At the DFT-r2SCAN level, orthorhombic CuBSe2 (space group Pna21) shows an energy spacing of the two uppermost valence bands of 0.11 eV. According to DFT-r2SCAN, Y3Ga5 (space group Cmcm) has an interband contribution to ε2 at 0.5 eV of 65, an interband contribution to ε2 at 0.75 eV of 46, an interband contribution to ε2 at 1 eV of 40, an interband contribution to ε2 at 1.25 eV of 28, an interband contribution to ε2 at 1.5 eV of 23 and an interband contribution to ε2 at 2 eV of 16. According to r2SCAN with HSE06 band edges, a cobalt atom occupying a magnesium lattice site (Co_{Mg}) in spinel MgSc2S4 (in the growth that favours it most) has an E_form (EF at midgap) of 0.22 eV. According to DFT-r2SCAN, Cu4AuGe (space group Imma) has a CIELAB lightness L* of 84, a color coordinate a* of 1, a b* coordinate in CIELAB colour space of 6 and a CIELAB chroma C* of 6. At the DFT (LDA) level, monoclinic intermetallic SrCa3Ag8 (space group Cm) shows an electronic density of states near the Fermi level (within about 0.4 eV) of 0.380 states/eV per atom and a mixing energy relative to CaAg2 and SrAg2 in the Imma structure of 5.512 meV/atom. At the r2SCAN+rVV10 level, RbCuCl3 (space group Pbcn) shows a hole effective mass along [001] of 4.8 mₑ. According to DFT-PBEsol, tetragonal LiGeP2 (space group I-42d) (remark: without LO-TO splitting) has a highest optical phonon frequency at Γ of 425 cm-1. At the r2SCAN with spin–orbit coupling level, p-type transport in delta-GaSe (space group P63mc) shows an absolute Seebeck coefficient S(T = 600 K) at doping level N = 1e+18 cm⁻³ of 542 μV/K, an absolute Seebeck coefficient S(T = 600 K) at doping level N = 1e+19 cm⁻³ of 344 μV/K and an absolute Seebeck coefficient S(T = 600 K) at doping level N = 1e+21 cm⁻³ of 34 μV/K.